{"compound": "CuMgInTe3", "space_group": "C2221", "method": "derived from HSE06, and from the study of doping limits (r2SCAN+rVV10, against HSE06's band edges)", "energy difference between the n-type and p-type doping limits [eV]": 0.70}
{"compound": "Be2GeSiP4", "space_group": "I-4", "method": "derived from HSE06, and from the study of doping limits (r2SCAN, against HSE06's band edges)", "energy difference between the n-type and p-type doping limits [eV]": 2.01}